Computed values

formula & space group & system & functional & remark & result \\
\hline
Mg3In4Te9 & C2, No. 5 & - & r2SCAN+rVV10 & - & formation energy -0.6 eV/atom \\
Ta2CrRh & P4/mmm & - & DFT (r2SCAN) & - & states at the Fermi level 0.73 per eV per atom \\
La4BiAs3 & Pmmm, No. 47 & - & r2SCAN+rVV10 & - & interband ε2 (3 eV) 9.6; interband ε2 (5 eV) 8.9 \\
Cu6Au5In & Cmmm & - & DFT (r2SCAN) & - & shear modulus 31.3 GPa; Young's modulus 87.6 GPa; Poisson ratio 0.40; density 13.8 g/cm³; hydrostatic bulk modulus 145 GPa; universal anisotropy index 3.7 \\
Cu2BeSnS4 & I-42m & Mg on Cu's site & hybrid DFT (HSE06) & further charges may be stable & transition level above valence band (+1/0) 1.13 eV; transition level below conduction band (+1/0) 0.03 eV \\
La2Pd5Ag & I4/mmm & - & DFT (r2SCAN) & - & electrons per atom (filled shells, La 5d) 2.2; band centre from the Fermi level (filled shells, La 5d) -3.23 eV; electrons per atom (filled shells, La 4f) 0.2; band centre from the Fermi level (filled shells, La 4f) -2.85 eV; electrons per atom (filled shells, Pd 4d) 9.3; band centre from the Fermi level (filled shells, Pd 4d) -3.13 eV \\
La2CoInO6 & P21/c, No. 14 & - & r2SCAN+U & - & electron density of states mass 1.9 m_e; effective density of conduction states at 300 K 6.4e+19 per cm³; distance to the next conduction band 0.00 eV; hole mass 5.1 m_e; hole density of states mass 9.6 m_e; effective density of valence states at 300 K 7.5e+20 per cm³ \\
NiInGe & F-43m & - & optB88-vdW & - & lowest optical phonon at the zone centre (negative if imaginary) 139.1 cm⁻¹ \\
PbSnMgSe3 & I4mm, No. 107 & - & PET-OMAD-S (machine-learned potential) & - & formation energy -0.7 eV/atom \\
Na2In2B2P4O16(OH)2 & P21/c & - & r2SCAN shifted to the HSE06 gap & - & refractive index at long wavelengths 1.60; electronic permittivity 2.57; refractive index at 589 nm 1.61; birefringence at long wavelengths 0.016; birefringence at 589 nm 0.016; Abbe number 77 \\
Ba4CuAuBi2 & P4/mmm, No. 123 & - & DFT (r2SCAN) & - & volume 36 Å³/atom \\
Mg6AuSn & P4/mmm, No. 123 & - & DFT (r2SCAN) & - & colour CIELAB (L*) 89; colour CIELAB (a*) 0.00; colour CIELAB (b*) -1; colour CIELAB (C*) 1 \\
Ti2Sn & P63/mmc, No. 194 & point defect W_Sn, 1 out of 12 & MACE-MPA-0 (machine-learned potential) & - & substitution energy 1.1 eV \\
Cs3MgBr5 & I4/mcm & - & r2SCAN+rVV10 & - & formation energy -2.0 eV/atom \\
Ti6Co2N & P21/c, No. 14 & - & DFT (r2SCAN) & - & plasma frequency 1.51 eV; rms Fermi velocity 1.25 ×10⁵ m/s; resistivity times mean free path 28.9 ×10⁻¹⁶ Ω m²; lowest plasma frequency 1.35 eV; highest plasma frequency 1.61 eV; resistivity times mean free path along best axis 24.8 ×10⁻¹⁶ Ω m² \\
CdZn4Te4S & Imm2 & Ce on Cd's site, in the growth that favours it most & r2SCAN+rVV10 with HSE06 band edges & further charges may be stable & formation energy with Fermi level at valence band top (charge +2) 0.95 eV; formation energy with Fermi level at valence band top (charge +1) 0.41 eV; formation energy with Fermi level at valence band top (charge 0) 2.20 eV \\